Simulation summary

## NdPm2SmN4 (space group P2/m)
DFT (r2SCAN) results
nearest neighbours (Pm–N): 2.54 Å
nearest neighbours (Sm–N): 2.54 Å
nearest neighbours (Nd–N): 2.56 Å

## CaAuInAl (space group Amm2)
DFT (r2SCAN) results
nearest neighbours (Au–Al): 2.64 Å
nearest neighbours (Au–In): 2.84 Å
nearest neighbours (Ca–Au): 2.92 Å

## LiPu(HF2)2F2 (space group P2_1/c, monoclinic)
DFT (r2SCAN) results
nearest neighbours (H–F): 1.11 Å
nearest neighbours (Li–F): 1.93 Å
nearest neighbours (Pu–F): 2.29 Å

## Ca2Zn2As3 (space group C2/m)
DFT (r2SCAN) results
nearest neighbours (As–As): 2.49 Å
nearest neighbours (Zn–As): 2.50 Å
nearest neighbours (Ca–As): 2.95 Å

## Ti5Mn4Al (space group P4/mmm, tetragonal)
DFT (r2SCAN) results
nearest neighbours (Ti–Mn): 2.52 Å
nearest neighbours (Ti–Al): 2.77 Å

## Ca2Ni2Al (space group Immm, orthorhombic)
DFT (r2SCAN) results
nearest neighbours (Ni–Al): 2.40 Å
nearest neighbours (Ca–Ni): 3.00 Å

## Ir2Cd3H12 (space group P1)
DFT (r2SCAN) results
nearest neighbours (Ir–H): 1.65 Å
nearest neighbours (Cd–H): 2.09 Å

## RbAg2VBr6 (space group P1)
r2SCAN+U+rVV10 results
nearest neighbours (V–Br): 2.52 Å
nearest neighbours (Ag–Br): 2.78 Å
nearest neighbours (Rb–Br): 3.25 Å